Simulation summary

r2SCAN+U predicts that FeSbO4 (space group Cmmm, No. 65) has a constant-volume heat capacity (Cv, 50 K) of 10.2 J/(mol K), a constant-volume heat capacity (Cv, 100 K) of 37.8 J/(mol K), a constant-volume heat capacity (Cv, 200 K) of 83.4 J/(mol K), a constant-volume heat capacity (Cv, 298 K) of 109.8 J/(mol K), a constant-volume heat capacity (Cv, 600 K) of 137.4 J/(mol K) and a constant-volume heat capacity (Cv, 1000 K) of 144.6 J/(mol K).

r2SCAN+U, harmonic, at constant volume gives TiV2O7 (space group P1) a CV at 298 K (harmonic, r²SCAN+U) of 181 J/(mol K).